Computed values

SnWS3Se [P3m1, no. 156]
functional: rev-vdW-DF2
unit-cell volume: 128.5 Å³
number of atoms in the cell: 6
volume per atom: 21.42 Å³

NaSrHg2Pb2 [P-6m2, no. 187]
functional: PBE
cell volume (6 atoms): 181.7 Å³
volume per atom: 30.28 Å³

Ti3In [Pm-3m, no. 221]
functional: PBEsol
cell volume: 69.43 Å³
number of formula units Z: 1

NaMgGe [P4/nmm, no. 129]
functional: r2SCAN
unit cell volume (Z = 2): 141.8 Å³

Ga2Al2N3Sb [Cmm2, no. 35]
functional: LDA
conventional cell volume (16 atoms): 227.9 Å³
volume per atom: 14.25 Å³

CaIr2Ge2 [I4/mmm, no. 139]
functional: PBEsol
unit-cell volume: 176.6 Å³
number of atoms in the cell: 10

Nd8BiO4(AsO4)7 [P1, no. 1]
functional: r2SCAN
unit cell volume: 651.4 Å³
number of formula units Z: 1

NbW3 [Immm]
functional: r2SCAN
unit-cell volume (Z = 2): 130.7 Å³